compound  space group  system  functional  remark  result
Ba5Sb4  Cmce, #64  Se-on-Sb substitution, 8d (0.2, 0, 0), at the defect's most favourable chemical potentials  r2SCAN+rVV10 with HSE06 band edges  -  defect formation energy of the +1 charge state for EF at the valence band edge -0.02 eV; defect formation energy of the 0 charge state for EF at the valence band edge 0.33 eV; defect formation energy of the -1 charge state for EF at the valence band edge 0.77 eV
Ba(AsF6)F  P-1  F vacancy, site 2i at 0.29 0.58 0.6, in the growth that favours it most  r2SCAN with HSE06 band edges  further charges may be stable  defect formation energy of the +1 charge state for EF at the valence band edge -3.04 eV
Ca3AsN  Pnma, #62  native Ca interstitial, defect formation energy minimized over growth conditions  r2SCAN with HSE06 band edges  further charges may be stable  defect formation energy of the +1 charge state for EF at the valence band edge 2.29 eV; defect formation energy of the 0 charge state for EF at the valence band edge 3.98 eV
Ir3Ta2MgSb3  Cc, #9  Ir vacancy, Wyckoff 4a (0.36, 0.41, 0.11), at the chemical potential limit that most favors the defect  r2SCAN with HSE06 band edges  -  defect formation energy of the +1 charge state for EF at the valence band edge 0.82 eV; defect formation energy of the 0 charge state for EF at the valence band edge 2.13 eV; defect formation energy of the -1 charge state for EF at the valence band edge 3.74 eV; defect formation energy of the -2 charge state for EF at the valence band edge 5.79 eV